Q: What does a dielectric-dependent hybrid + spin-orbit coupling give for β-Al0.75In0.5Ga0.75O3/β-Al0.75Ga1.25O3 on β-Ga2O3(001) (remark: this method failed a lab check: barrier for holes)?
A: The hole barrier from the first layer into the second is 0.171 eV.

Q: What does a dielectric-dependent hybrid + spin-orbit coupling give for β-Al1.25In0.25Ga0.5O3/β-AlGaO3 on β-Ga2O3(010) (remark: this method failed a lab check: barrier for holes)?
A: The hole barrier from the first layer into the second is -0.118 eV.